DFT results

formula & symmetry & method & tensile strain at the peak stress [%] & ideal tensile strength along c [GPa] \\
\hline
UPdSb$_{2}$ & #129 & r2SCAN meta-GGA & 30 & 11.31 \\